At the DFT (r2SCAN) level, Ti4Cr2Ge5 in Ibam, #72 shows a total magnetic moment per formula unit of 0.00 μB.
According to r2SCAN+rVV10, LiY2Zn16 in R3m has a magnetic moment of 0.00 μB per formula unit.